Rb3TcCl7 [Cm] / r²SCAN+rVV10 / magnetic moment per formula unit: 0.00 μB
RhNbGe [Pnma, No. 62] / PBE / magnetic moment per formula unit: 0.00 μB
TaYN2 [Pnma, No. 62] / r²SCAN / magnetic moment per formula unit: 0.00 μB
Bi2Pd3S2 [I213, No. 199] / r²SCAN / magnetic moment per formula unit: 0.00 μB
HgY2F7 [P-1, No. 2] / PBE / magnetic moment per formula unit: 0.00 μB
BeLiAs [P4/nmm, No. 129] / r²SCAN / magnetic moment per formula unit: 0.00 μB
Th3O4S [R-3m] / r²SCAN+rVV10 / magnetic moment per formula unit: 0.00 μB
Sr3MgHfSi3O12 [Ia-3] / r²SCAN / magnetic moment per formula unit: 0.00 μB
CrCoRbF6 [F-43m, No. 216] / r²SCAN+U / magnetic moment per formula unit: 6.00 μB
SrRuO4 [I41/a] / r²SCAN / magnetic moment per formula unit: 0.00 μB
SrLiSb [P63/mmc, No. 194] / r²SCAN / magnetic moment per formula unit: 0.00 μB
Cu3GdSr2O7 [Pmmm, No. 47] / r²SCAN / magnetic moment per formula unit: 0.00 μB